Simulation summary

According to RPBE, CdI2-type CoBr2 (remark: from a calculation that gave no moduli) has a C11 of 42.1 GPa, a C12 of 15.3 GPa, a C13 of 0.6 GPa, a C33 of 1.6 GPa, a C44 of 0.0 GPa and a C66 of 13.4 GPa.
According to PET-MAD-S 1.6 (machine-learned potential), Lu3O4Br (P4/mmm) (remark: doubtful: the cell is unstable against strain in DFT) has a C11 of 203.9 GPa, a C12 of 72.89 GPa, a C13 of 20.23 GPa, a C33 of 160.9 GPa and a C44 of -9.37 GPa.
At the HSEsol level, Tl2SeO4 (Pnma) (remark: it relaxed far from the starting structure; from a calculation that gave no moduli) shows a C11 of 21.1 GPa, a C12 of 11.2 GPa, a C13 of 15.2 GPa, a C33 of 27.9 GPa, a C44 of -0.9 GPa and a C66 of 5.3 GPa.
At the vdW-DF3-opt2 level, B1 YSb shows a C11 of 167 GPa.